First-principles data

* Co3Mn2Cr3O16 (Cm): r2SCAN+U distance to the convex hull 175 meV/atom, crystallographic density Dx 4.83 g/cm3